Calculated properties

Calculations on orthorhombic BiW (space group Cmce) with r²SCAN+rVV10 yield a magnetization M of 0.00 μB/atom. With r²SCAN, we obtain for tetragonal Ir3Ni (space group I4/mmm) a magnetization M of 0.32 μB/atom. Calculations on rhombohedral GaBeAsTe (space group R3m) with r²SCAN yield a magnetization M of 0.00 μB/atom. With r²SCAN, we obtain for orthorhombic GaCd2CuS4 (space group Pmn2_1) a magnetization M of 0.00 μB/atom. With MS1, we obtain for orthorhombic BiMn2Sb3 (space group Fmm2) a magnetization M of 1.16 μB/atom. Calculations on Ti3Pd4Sn2 (space group P-3m1) with r²SCAN yield a magnetization M of 0.25 μB/atom. Calculations on monoclinic H3O2Fe2As4F25 (space group C2/m) with r²SCAN+U+rVV10 yield a magnetization M of 0.00 μB/atom. With r²SCAN, we obtain for orthorhombic BiZr2Y (space group Cmcm) (remark: the magnetic order is undecided) a magnetization M of 0.07 μB/atom.